Within DFT-r2SCAN, AlIn2N3 [Cmc21, no. 36] is found to have a mean on site force constant (In) of 242 N/m, a mean on site force constant (Al) of 325 N/m and a mean on site force constant (N) of 262 N/m. An O-for-As substitution (OAs) in Al3CuAs2Se2 [P-4m2, no. 115] (in the growth that favours it most) was studied in r2SCAN with HSE06 band edges, where its formation energy with Fermi level at valence band top (charge +1) equals 2.13 eV, its formation energy with Fermi level at valence band top (charge 0) equals 3.15 eV and its formation energy with Fermi level at valence band top (charge -1) equals 4.21 eV. Within DFT-r2SCAN, FeCo2B [Pnma] is found to have a mean phonon frequency (Fe) of 210 cm-1, a mean phonon frequency (Co) of 227 cm-1 and a mean phonon frequency (B) of 507 cm-1. Sr2Fe3SbP6O24 [R3, no. 146] was studied in r2SCAN+U, where its other spins edge below the valence band top equals 0.18 eV and its other spins edge above the conduction band bottom equals 0.11 eV. PuTlCl4 [C2/c, no. 15] was studied in r2SCAN+rVV10 shifted to the HSE06 gap, where its refractive index at long wavelengths equals 1.81, its electronic permittivity equals 3.26, its refractive index at 589 nm equals 1.84, its birefringence at long wavelengths equals 0.049, its birefringence at 589 nm equals 0.052 and its Abbe number equals 36. Within DFT-r2SCAN, Co7Ti [Fm-3m, no. 225] is found to have a density of 8.44 g/cm³, a cohesive energy of 4.77 eV/atom and a states at Fermi level of 0.49 per eV per atom. A Rb vacancy (VRb) in Pd3Rb2Se4 [Fddd, no. 70] was studied in r2SCAN+rVV10 with HSE06 band edges, where its unpaired electrons (charge 0) equals 1 and its unpaired electrons (charge -1) equals 0.00. Within DFT-r2SCAN, Rh2Y2La [Cmcm, no. 63] is found to have an absorption of a small sphere in water (400 to 700 nm) of 14 μm²/μm³ and an absorption of a small sphere in water (700 to 1350 nm) of 5.9 μm²/μm³. Within DFT-r2SCAN, Pd2CaBaP2 [P-3m1, no. 164] is found to have an absorption of a small sphere in water (400 to 700 nm) of 31 μm²/μm³ and an absorption of a small sphere in water (700 to 1350 nm) of 5.5 μm²/μm³. Ga2AgTlCl8 [R-3, no. 148] was studied in r2SCAN+rVV10, where its energy above hull equals 0.0 meV/atom, its cohesive energy equals 3.14 eV/atom, its density equals 3.99 g/cm³ and its formation energy with spin-orbit coupling equals -1.281 eV/atom. C3H6AgClN4 [Pnma] was studied in r2SCAN+rVV10, where its hole mass (along a) equals 1.6 m_e and its hole mass (along b) equals 5.7 m_e. α-AlLiSi2O6 was studied in LAK, where its energy of formation equals -3.02 eV/atom. Experimentally, it has a formation enthalpy of -730.1 kcal/mol (α spodumene, 298 K). R-3c AlF3(10-14) on R-3c RhF3(10-14) was studied in r2SCAN+rVV10 with HSE06 band edges, where its valence offset (film less substrate) equals -2.91 eV and its conduction offset (film less substrate) equals 4.63 eV. the SnRh2Y (10-10) surface [P63/mmc, no. 194] (11.5 Å film) was studied in PET-OMAD-S (machine-learned potential), where its surface energy equals 1.72 J/m2. Within DFT-PBEsol, neutral antisite Pb on the Se sublattice (PbSe) (site 2 of 2) in Pb7Se4Te3 [Immm, no. 71] (28-atom cell, from the pure elements) is found to have a defect formation energy of 2.53 eV. tetragonal CuInS2(103) on tetragonal CuAlSe2(103), lattice match 4 was studied in r2SCAN+rVV10 with dielectric-dependent hybrid r2SCAN band edges (remark: not checked against measurements), where its valence offset (film less substrate) equals 0.14 eV and its conduction offset (film less substrate) equals -1.26 eV. Within DFT-r2SCAN, Ti on Si's site next to interstitial N in 4H-SiC [P63mc] (remark: Ti_Si–N_i can rearrange into a lower defect; N_i can rearrange into a lower defect) is found to have a binding energy (positive if they attract) (Ti_Si(0) + N_i(+2) → Ti_Si–N_i(+2)) of 0.88 eV, a binding energy (positive if they attract) (Ti_Si(0) + N_i(+1) → Ti_Si–N_i(+1)) of 0.70 eV, a binding energy (positive if they attract) (Ti_Si(0) + N_i(0) → Ti_Si–N_i(0)) of 0.95 eV and a binding energy (positive if they attract) (Ti_Si(0) + N_i(-1) → Ti_Si–N_i(-1)) of 1.59 eV. In5Cu2Y [Immm, no. 71] was studied in DFT-r2SCAN, where its colour CIELAB (L*) equals 88, its colour CIELAB (a*) equals -1, its colour CIELAB (b*) equals 2 and its colour CIELAB (C*) equals 2. the tetragonal HfSiS(001)/rhombohedral Al2O3(0001) interface, lattice match 2 was studied in r2SCAN+rVV10 with HSE06 band edges (remark: this method failed a lab check: a barrier's change between two metals on one substrate), where its electron barrier equals 5.65 eV and its hole barrier equals 2.54 eV. ZnCa2Sb [Amm2, no. 38] was studied in r2SCAN+rVV10, where its shear modulus equals 31.8 GPa, its Young's modulus equals 76.8 GPa, its Poisson ratio equals 0.21, its density equals 4.04 g/cm³, its hydrostatic bulk modulus equals 43.7 GPa and its universal anisotropy index equals 0.20. kermesite (antimony oxysulfide) [P-1, no. 2] was studied in r2SCAN+SOC, where its undoped conductivity over relaxation time (900 K) equals 0.0013 ×10¹⁸ per Ω m s. InGaAgLa [F-43m, no. 216] was studied in DFT-PBEsol, where its volume equals 22.4 Å³/atom. Within DFT-r2SCAN, Be2Co [Cmmm, no. 65] is found to have a bulk modulus of 154 GPa. Within DFT-r2SCAN, AlInMgF6 [P312, no. 149] (remark: signs depend on the cell's orientation) is found to have a second-harmonic coefficient (d22) of 0.39 pm/V. the fcc Pt(111)/tetragonal AgTaF6(102) interface was studied in r2SCAN+rVV10 with HSE06 band edges (remark: this method failed a lab check: a barrier's change between two metals on one substrate), where its electron barrier equals 3.90 eV and its hole barrier equals 1.30 eV. A Br-for-Se substitution (BrSe) in InAgP2Se6 [P-31c, no. 163] (in the growth that favours it most) was studied in r2SCAN+rVV10 with HSE06 band edges, where its formation energy with Fermi level in mid gap equals 1.17 eV. Within r2SCAN+rVV10, NaCSO3Cl3·H2O [P21/c, no. 14] is found to have a bulk over shear modulus of 2.26, a longitudinal sound speed of 3.55 km/s, a transverse sound speed of 1.87 km/s, a mean sound speed of 2.09 km/s, a Debye temperature of 253 K and a minimum lattice thermal conductivity of 0.67 W/(m K). Within DFT-r2SCAN, In8Sr3Ge3 [Immm, no. 71] is found to have a unscreened plasma energy of free electrons of 3.61 eV, a least unscreened plasma energy over polarisations of 3.03 eV, a lowest plasmon of 11.60 eV, a plasmonic quality −ε1/ε2 at 633 nm of 0.36, a sunlight absorbed by an opaque piece of 32 % and a daylight through a 10 nm film of 17 %. Within r2SCAN+rVV10, the monoclinic MgGeO3(110)/CsCl-type TlCl(110) interface is found to have a work of separation of 0.719 J/m², a shortest distance across of 2.36 Å and an interface dipole of 0.577 eV. Within PBEsol+D3, BaSe2S [P-421m, no. 113] (-3% uniaxial strain along [100]) is found to have a lowest optical phonon at the zone centre (negative if imaginary) of 63.91 cm⁻¹. Within DFT-PBEsol, Sr2CaNSb [Imma] is found to have an energy of formation of -1.05 eV/atom. the Zn2BeTe3 (100) surface [Imm2, no. 44] (8.4 Å film) was studied in r2SCAN+rVV10, where its surface ionization energy equals 5.52 eV.